Computed values

cadmium mercury zinc telluride CdHgZn₂Te₄ (space group Pm), +2.4% biaxial (001) strain at constant perpendicular cell length by GLLB-SC → direction-averaged hole mass mh (harmonic mean) 0.132 m₀
K-Rb-Li-Bi compound K₃RbLi₂Bi₂ (space group Pm) by DFT-PBEsol (remark: doubtful) → direction-averaged hole mass mh (harmonic mean) 1.708 m₀
barium calcium telluride Ba₃CaTe₄ (space group P4/mmm) by DFT (LDA) → direction-averaged hole mass mh (harmonic mean) 0.328 m₀
Bi3SbSe8 (space group P1) by r2SCAN+D3(BJ) → direction-averaged hole mass mh (harmonic mean) 0.654 m₀, ΔE_mix vs. C2/m SbSe₂ and C2/m BiSe₂ 0.873 meV/atom
GeP4S7 (space group P-3m1) by DFT (LDA) (remark: doubtful) → direction-averaged hole mass mh (harmonic mean) 0.475 m₀
SBN50 (BaSrNb₄O₁₂) (space group P2/m), biaxially strained by +1.2% in the (100) plane by DFT-r2SCAN (remark: doubtful) → direction-averaged hole mass mh (harmonic mean) 1.775 m₀
BaSrScNbO6 (space group R3) by DFT-HSE06 (remark: doubtful) → direction-averaged hole mass mh (harmonic mean) 2.270 m₀
cubic PbTiO3 (space group Pm-3m) by DFT-r2SCAN → direction-averaged hole mass mh (harmonic mean) 0.452 m₀, optical transition energy (median) 5.720 eV
TiSi2O6 (space group C2), +1.2% uniaxial strain along [010] by DFT-PBEsol → direction-averaged hole mass mh (harmonic mean) 2.706 m₀, E_strain 0.305 meV/atom, uniaxial tensile stress (negative in compression) 0.586 GPa
Rb-Zn-Pb-Sn compound Rb₄Zn₂PbSn (space group Amm2) by DFT (LDA) → direction-averaged hole mass mh (harmonic mean) 0.912 m₀
Pb₅SnS₃Te₃ (space group P3m1) by DFT-PBEsol (remark: doubtful: the gap is so narrow that the bands may be inverted) → direction-averaged hole mass mh (harmonic mean) 0.145 m₀
AlB4N3P2 (space group Imm2) by GFN1-xTB (tight binding) (remark: doubtful) → direction-averaged hole mass mh (harmonic mean) 0.638 m₀
sodium barium lanthanum bromide NaBaLaBr₆ (space group P3), +1% biaxial (0001) strain at constant perpendicular cell length by DFT-r2SCAN (remark: doubtful) → direction-averaged hole mass mh (harmonic mean) 1.982 m₀
4H-silicon carbide (space group P6₃mc), sheared by +3% between the [1-100] and [11-20] axes by BLYP → direction-averaged hole mass mh (harmonic mean) 0.709 m₀ [measured: unstrained SiC (4H, P63mc): hole mass 1 m_e (300 K)]
Rb₂PoCl₆ (space group Fm-3m) by r2SCAN+SOC → direction-averaged hole mass mh (harmonic mean) 2.151 m₀
SnSi₄O₉ (space group C2), at 1.5 gigapascals by DFT-PBEsol → direction-averaged hole mass mh (harmonic mean) 2.735 m₀